DFT results

Task: estimate the r²SCAN result for Cs3Pb3Bi (Cm, #8).
Answer: unit cell volume 712.5 Å³ and number of formula units Z 2

Q: What does AM05 give for MoCo (P4/mmm, #123)?
A: The unit cell volume is 24.81 Å³, the number of formula units Z is 1 and the volume per atom is 12.41 Å³.

Task: estimate the r²SCAN result for InGeO3 (P-31m, #162).
Answer: unit cell volume (10 atoms) 146.3 Å³ and volume per atom 14.63 Å³

Task: estimate the GGA-PBEsol result for Ru3Co (Imm2, #44).
Answer: unit cell volume (Z = 2) 100.6 Å³

Q: What does GGA-PBEsol give for Hf2ZrCo9 (R-3m, #166)?
A: The unit cell volume (hexagonal axes) is 444.5 Å³ and the number of atoms in the cell is 36.

Q: What does r²SCAN+rVV10 give for RbCl4 (I41/amd, #141)?
A: The unit cell volume is 582.0 Å³ and the number of formula units Z is 4.

Q: What does r²SCAN give for Zr3Ni (Pnma, #62)?
A: The unit cell volume (16 atoms) is 322.4 Å³.

Task: estimate the r²SCAN result for TaTi3V6Cu2 (R3m).
Answer: unit cell volume (hexagonal axes, Z = 3) 517.7 Å³

Task: estimate the r²SCAN result for antimony oxychloride (P4/nmm, #129).
Answer: unit cell volume (6 atoms) 109.2 Å³

Task: estimate the r²SCAN+SOC result for cadmium cyanamide (R-3m, #166).
Answer: unit cell volume (hexagonal axes, 12 atoms) 105.0 Å³

Q: What does GGA-PBEsol give for indium sulfide (R-3c, #167)?
A: The unit cell volume (hexagonal axes) is 659.0 Å³ and the number of formula units Z is 6.

Q: What does r²SCAN give for Ag2ZnSiTeS3 (Cm, #8)?
A: The unit cell volume is 363.4 Å³, the number of atoms in the cell is 16 and the volume per atom is 22.71 Å³.

Q: What does PET-OMat-S (machine-learned potential) give for Fe2Co2Pd3 (I4mm)?
A: The unit cell volume is 185.3 Å³ and the number of formula units Z is 2.

Task: estimate the GGA-PBEsol result for α-lithium aluminate.
Answer: unit cell volume (hexagonal axes, 12 atoms) 96.56 Å³

Task: estimate the r²SCAN result for CuGa3P2Se2 (P-4m2).
Answer: unit cell volume 168.1 Å³ and number of atoms in the cell 8

Task: estimate the GGA-PBEsol result for Ga8In4AsPSb10 (Cm, #8).
Answer: unit cell volume (Z = 2) 1406 Å³